r2SCAN predicts that Bi2CdO6Ti in R3 has a net magnetic moment per formula unit of 0.00 μB.